Computed values

compound & space group & method & result \\
\hline
LaNiF7 & P21, No. 4 & r2SCAN+U & D_calc 4.33 g/cm3 \\
Ba2PdUO6 & C2/m, No. 12 & r2SCAN+rVV10 & D_calc 7.48 g/cm3; cohesive energy per atom 6.02 eV atom⁻¹ \\
LiCu2Sn & Pmmn, No. 59 & r²SCAN & D_calc 7.23 g/cm3; cohesive energy per atom 3.30 eV atom⁻¹; total DOS at the Fermi energy 0.258 per eV per atom \\
NaFe2O4 & P-1 & r²SCAN & D_calc 4.00 g/cm3; cohesive energy per atom 4.72 eV atom⁻¹ \\
EuGa2 & Cmmm, No. 65 & r²SCAN & D_calc 7.23 g/cm3; decomposition energy ΔEd (compound minus competing phases) 18 meV/atom; cohesive energy per atom 3.24 eV atom⁻¹; total DOS at the Fermi energy 0.34 per eV per atom \\
Cs3AgS & Pm-3m, No. 221 & PBE & D_calc 2.94 g/cm3; decomposition energy ΔEd (compound minus competing phases) 103 meV/atom; cohesive energy per atom 2.06 eV atom⁻¹ \\
MgZn3S3Se & Pm, No. 6 & r²SCAN & D_calc 3.900 g/cm3; average nearest-neighbor distance ⟨dNN⟩ 2.366 Å; unit cell dimension a 5.529 Å; lattice parameter b 3.903 Å; length of lattice vector c 7.805 Å; conventional-cell β 90.07 degrees \\
Tl7Se & P4/mmm & r²SCAN & D_calc 10.54 g/cm3; cohesive energy per atom 2.25 eV atom⁻¹; total DOS at the Fermi energy 0.385 per eV per atom \\